Simulation summary

Crystal; Space group; Functional; Remark; Result; observed
Nb4VIr5; #123; DFT-r2SCAN; -; "energy above the convex hull 8 meV atom⁻¹; cohesive energy per atom 7.19 eV per atom; density of states at the Fermi energy 0.72 per eV per atom; band value of the electronic specific heat coefficient 17.0 mJ/(mol K²); calculated density 14.91 g/cm^3; formation enthalpy with spin-orbit coupling -0.588 eV per atom"; -
TiV4; #136; DFT-r2SCAN; -; "energy above the convex hull 96 meV atom⁻¹; cohesive energy per atom 4.59 eV per atom; density of states at the Fermi energy 1.05 per eV per atom; band value of the electronic specific heat coefficient 12.35 mJ/(mol K²); calculated density 5.86 g/cm^3"; Ti0.2V0.8 (alloy, bcc, Im-3m): Sommerfeld coefficient 10.5 mJ/(mol K²)
La2CoZnTe; #123; r²SCAN+rVV10; -; "energy above the convex hull 119 meV atom⁻¹; cohesive energy per atom 4.28 eV per atom; density of states at the Fermi energy 0.44 per eV per atom; band value of the electronic specific heat coefficient 5.15 mJ/(mol K²); calculated density 7.03 g/cm^3; formation enthalpy with spin-orbit coupling -0.745 eV per atom"; -
YScZn17; #160; DFT-r2SCAN; -; "energy above the convex hull 2 meV atom⁻¹; cohesive energy per atom 1.99 eV per atom; density of states at the Fermi energy 0.22 per eV per atom; band value of the electronic specific heat coefficient 9.9 mJ/(mol K²); calculated density 7.17 g/cm^3"; -
ordered CaIn0.5Ga0.5; #225; DFT-r2SCAN; -; "energy above the convex hull 50 meV atom⁻¹; cohesive energy per atom 2.86 eV per atom; density of states at the Fermi energy 0.43 per eV per atom; band value of the electronic specific heat coefficient 2.04 mJ/(mol K²); calculated density 4.16 g/cm^3"; -
Y2Pd2Sn; Immm; DFT-r2SCAN; -; "energy above the convex hull 19 meV atom⁻¹; cohesive energy per atom 4.88 eV per atom; density of states at the Fermi energy 0.35 per eV per atom; band value of the electronic specific heat coefficient 4.10 mJ/(mol K²); calculated density 7.69 g/cm^3; formation enthalpy with spin-orbit coupling -0.942 eV per atom"; -
Ca12MgCu5; #71; DFT-r2SCAN; -; "energy above the convex hull 38 meV atom⁻¹; cohesive energy per atom 2.61 eV per atom; density of states at the Fermi energy 0.82 per eV per atom; band value of the electronic specific heat coefficient 34.9 mJ/(mol K²); calculated density 2.51 g/cm^3"; -
HfTeSe; #11; r²SCAN+rVV10; -; "energy above the convex hull 10 meV atom⁻¹; cohesive energy per atom 5.22 eV per atom; density of states at the Fermi energy 0.016 per eV per atom; band value of the electronic specific heat coefficient 0.12 mJ/(mol K²); calculated density 7.45 g/cm^3; formation enthalpy with spin-orbit coupling -1.250 eV per atom"; -
Mg2Ni9O13; C2/m; r²SCAN+U; -; "energy above the convex hull 85 meV atom⁻¹; density of states at the Fermi energy 0.33 per eV per atom; band value of the electronic specific heat coefficient 18.5 mJ/(mol K²); calculated density 5.90 g/cm^3"; -
Ru3Rh5; Pmm2; DFT-r2SCAN; -; "energy above the convex hull 19 meV atom⁻¹; cohesive energy per atom 5.75 eV per atom; density of states at the Fermi energy 1.12 per eV per atom; band value of the electronic specific heat coefficient 21.04 mJ/(mol K²); calculated density 12.44 g/cm^3"; -
Li4V3(CO3)6; P-1; r²SCAN+U; -; "energy above the convex hull 36 meV atom⁻¹; density of states at the Fermi energy 0.19 per eV per atom; band value of the electronic specific heat coefficient 14.3 mJ/(mol K²); calculated density 2.94 g/cm^3"; -
ordered YNi2Ge0.5Si1.5; #115; DFT-r2SCAN; -; "energy above the convex hull 17 meV atom⁻¹; cohesive energy per atom 5.29 eV per atom; density of states at the Fermi energy 0.48 per eV per atom; band value of the electronic specific heat coefficient 5.70 mJ/(mol K²); calculated density 6.33 g/cm^3"; -
Ca2Zn2Ga; #15; DFT-r2SCAN; -; "energy above the convex hull 29 meV atom⁻¹; cohesive energy per atom 2.37 eV per atom; density of states at the Fermi energy 0.34 per eV per atom; band value of the electronic specific heat coefficient 4.05 mJ/(mol K²); calculated density 4.19 g/cm^3"; -
SrPt2Zn2; P4/nmm; DFT-r2SCAN; -; "energy above the convex hull 1 meV atom⁻¹; cohesive energy per atom 3.98 eV per atom; density of states at the Fermi energy 0.31 per eV per atom; band value of the electronic specific heat coefficient 3.60 mJ/(mol K²); calculated density 10.43 g/cm^3; formation enthalpy with spin-orbit coupling -0.728 eV per atom"; -
Fe3Rh2; #123; DFT-r2SCAN; -; "energy above the convex hull 7 meV atom⁻¹; cohesive energy per atom 5.19 eV per atom; density of states at the Fermi energy 0.52 per eV per atom; band value of the electronic specific heat coefficient 6.10 mJ/(mol K²); calculated density 9.48 g/cm^3"; -
PrMn6Sn6; #71; DFT-r2SCAN; -; "energy above the convex hull 14 meV atom⁻¹; density of states at the Fermi energy 0.61 per eV per atom; band value of the electronic specific heat coefficient 18.7 mJ/(mol K²); calculated density 7.53 g/cm^3; total magnetic moment without the 4f contribution 2.27 μB per formula unit; formation enthalpy with spin-orbit coupling -0.190 eV per atom"; -
YScGe; P-62m; DFT-r2SCAN; -; "energy above the convex hull 0.0 meV atom⁻¹; cohesive energy per atom 4.86 eV per atom; density of states at the Fermi energy 0.36 per eV per atom; band value of the electronic specific heat coefficient 2.52 mJ/(mol K²); calculated density 4.95 g/cm^3"; -
Y4CS2; Cmmm; DFT-r2SCAN; -; "energy above the convex hull 46 meV atom⁻¹; cohesive energy per atom 5.81 eV per atom; density of states at the Fermi energy 0.41 per eV per atom; band value of the electronic specific heat coefficient 6.86 mJ/(mol K²); calculated density 4.51 g/cm^3"; -
Sr3AgIn; Cmcm; DFT-r2SCAN; -; "energy above the convex hull 63 meV atom⁻¹; cohesive energy per atom 2.44 eV per atom; density of states at the Fermi energy 0.75 per eV per atom; band value of the electronic specific heat coefficient 8.80 mJ/(mol K²); calculated density 4.42 g/cm^3"; -
SmAuGe; #186; DFT-r2SCAN; 4f levels left out; "energy above the convex hull 0.0 meV atom⁻¹; density of states at the Fermi energy 0.21 per eV per atom; band value of the electronic specific heat coefficient 1.53 mJ/(mol K²); calculated density 10.62 g/cm^3; formation enthalpy with spin-orbit coupling -0.938 eV per atom"; -
Sc8CuSe3; Pm; DFT-r2SCAN; -; "energy above the convex hull 5 meV atom⁻¹; cohesive energy per atom 4.61 eV per atom; density of states at the Fermi energy 0.79 per eV per atom; band value of the electronic specific heat coefficient 22.3 mJ/(mol K²); calculated density 4.43 g/cm^3"; -
Gd3AlO; #221; DFT-r2SCAN; -; "energy above the convex hull 20 meV atom⁻¹; cohesive energy per atom 5.13 eV per atom; density of states at the Fermi energy 0.36 per eV per atom; band value of the electronic specific heat coefficient 4.30 mJ/(mol K²); calculated density 7.82 g/cm^3"; -
Y2RuPt; #123; DFT-r2SCAN; -; "energy above the convex hull 0.0 meV atom⁻¹; cohesive energy per atom 5.90 eV per atom; density of states at the Fermi energy 0.25 per eV per atom; band value of the electronic specific heat coefficient 2.40 mJ/(mol K²); calculated density 9.72 g/cm^3; formation enthalpy with spin-orbit coupling -0.830 eV per atom"; -
LaPtZn; #189; DFT-r2SCAN; -; "energy above the convex hull 9 meV atom⁻¹; cohesive energy per atom 4.66 eV per atom; density of states at the Fermi energy 0.71 per eV per atom; band value of the electronic specific heat coefficient 5.01 mJ/(mol K²); calculated density 10.16 g/cm^3; formation enthalpy with spin-orbit coupling -0.942 eV per atom"; -
Pt3Bi4Te2; #157; r²SCAN+rVV10; -; "energy above the convex hull 27 meV atom⁻¹; cohesive energy per atom 4.04 eV per atom; density of states at the Fermi energy 0.38 per eV per atom; band value of the electronic specific heat coefficient 8.01 mJ/(mol K²); calculated density 11.77 g/cm^3; formation enthalpy with spin-orbit coupling -0.275 eV per atom"; -
Sr2Mg15In2; #166; DFT-r2SCAN; -; "energy above the convex hull 30 meV atom⁻¹; cohesive energy per atom 1.90 eV per atom; density of states at the Fermi energy 0.32 per eV per atom; band value of the electronic specific heat coefficient 14.4 mJ/(mol K²); calculated density 2.65 g/cm^3"; -
Sc5Pd2Pt; #140; DFT-r2SCAN; -; "energy above the convex hull 65 meV atom⁻¹; cohesive energy per atom 5.06 eV per atom; density of states at the Fermi energy 1.03 per eV per atom; band value of the electronic specific heat coefficient 19.36 mJ/(mol K²); calculated density 6.57 g/cm^3; formation enthalpy with spin-orbit coupling -0.803 eV per atom"; -
SrMg9In3; #12; DFT-r2SCAN; -; "energy above the convex hull 32 meV atom⁻¹; cohesive energy per atom 2.02 eV per atom; density of states at the Fermi energy 0.36 per eV per atom; band value of the electronic specific heat coefficient 10.9 mJ/(mol K²); calculated density 3.40 g/cm^3"; -
MnFePtAl; F-43m; DFT-r2SCAN; -; "energy above the convex hull 109 meV atom⁻¹; cohesive energy per atom 4.80 eV per atom; density of states at the Fermi energy 0.38 per eV per atom; band value of the electronic specific heat coefficient 3.56 mJ/(mol K²); calculated density 10.13 g/cm^3; formation enthalpy with spin-orbit coupling -0.506 eV per atom"; -
GdHCl; #166; r²SCAN+rVV10; -; "energy above the convex hull 0.0 meV atom⁻¹; cohesive energy per atom 4.30 eV per atom; density of states at the Fermi energy 0.13 per eV per atom; band value of the electronic specific heat coefficient 0.90 mJ/(mol K²); calculated density 5.63 g/cm^3"; -
Sc2AgSe; #63; DFT-r2SCAN; -; "energy above the convex hull 37 meV atom⁻¹; cohesive energy per atom 4.38 eV per atom; density of states at the Fermi energy 0.52 per eV per atom; band value of the electronic specific heat coefficient 4.92 mJ/(mol K²); calculated density 5.56 g/cm^3"; -
Ag5Br5F2; C2/m; DFT-r2SCAN; -; "energy above the convex hull 7 meV atom⁻¹; cohesive energy per atom 2.55 eV per atom; density of states at the Fermi energy 0.34 per eV per atom; band value of the electronic specific heat coefficient 9.7 mJ/(mol K²); calculated density 5.90 g/cm^3"; -